First-principles data

C7H12CuN5S3 (P21/m) by r2SCAN+rVV10 shifted to the HSE06 gap -> n(589 nm) at 30° from c 1.69, index of refraction for b-polarized light (589 nm) 1.92, principal refractive index at 589 nm (41° from a) 2.05
CaInGa2 (P4/mmm) by r2SCAN -> avg. Bader charge (Ca) 1.28 e, avg. Bader charge (In) -0.25 e, avg. Bader charge (Ga) -0.52 e
K3Ti(O2)2F3 (Cmcm) by r2SCAN -> largest component of the Pockels tensor 0.00 pm/V, maximum n³r 0.00 pm/V, max. EO figure of merit n³r/ε_r (ε_r parallel to the field) 0.00 pm/V
SrMo6S8 (R-3) by r2SCAN -> Mo–S nearest-neighbor distance 2.39 Å, Sr–S nearest-neighbor distance 2.87 Å